Computed values

crystal & space group & method & result \\
\hline
HgBr & P6₃mc & rev-vdW-DF2 & unit cell volume 128.7 Å³; number of atoms in the cell 4; volume per atom 32.16 Å³ \\
Ni₂Si & P4/nmm & DFT (r2SCAN) & unit cell volume 67.42 Å³; number of atoms in the cell 6 \\
Ca₃Ti₂O₇ & I4/mmm & rigid-ion Morse (force field) & volume of the unit cell 288.3 Å³; number of formula units Z 2 \\
PbZnSSe & P6₃mc & SCAN & volume of the conventional unit cell (Z = 2) 223.1 Å³ \\
Zr₄GeAs₇ & Pm & PET-MAD-S 1.6 (machine-learned potential) & unit cell volume (12 atoms) 231.1 Å³ \\
NaLi₂Ag₂ & P4/mmm & DFT (r2SCAN) & unit-cell volume 107.6 Å³; number of formula units Z 1; volume per atom 21.51 Å³ \\
C2HgN2Se2 & P21/c & r2SCAN+D3(BJ)-ATM & cell volume 300.4 Å³; number of formula units Z 2 \\
orthorhombic Nd₂NiO₄ & Cmce & r2SCAN+U & unit-cell volume 367.1 Å³; number of formula units Z 4 \\